| crystal | space group | functional | DOS(E<sub>F</sub>) [per eV per atom] |
|---|---|---|---|
| Ni2TaIn | P4/mmm | r2SCAN | 0.44 |
| SbSnZr | Fddd | r2SCAN | 0.48 |
| AuIn<sub>4</sub> | Ccce | r2SCAN | 0.40 |
| Cu<sub>2</sub>Ge<sub>2</sub>Sr | P4/nmm | r2SCAN | 0.39 |
| Ca2Pd5Bi | I4mm | r2SCAN | 0.54 |
| AgCTi<sub>2</sub> | R-3m | r2SCAN | 0.66 |
| Ni8Pt6Al | P-1 | r2SCAN | 0.96 |
| Hf<sub>6</sub>IrSb<sub>2</sub> | P-62m | r2SCAN | 0.50 |
| Ba8IrAg2Au | P2/m | r2SCAN | 0.68 |
| ZrPdZnIn | F-43m | r2SCAN | 0.34 |
| FeNiZr | Imma | r2SCAN | 0.91 |
| CrPa<sub>8</sub>S<sub>17</sub> | C2/m | r2SCAN | 0.47 |
| IrNiSc | Imma | r2SCAN | 0.88 |
| Au4Sb | Imma | r2SCAN | 0.30 |
| BNi<sub>2</sub>Rh<sub>4</sub>Sc<sub>2</sub> | I4/mmm | r2SCAN | 0.43 |
| Ag<sub>2</sub>LaSn<sub>2</sub> | P2<sub>1</sub>/m | r2SCAN | 0.41 |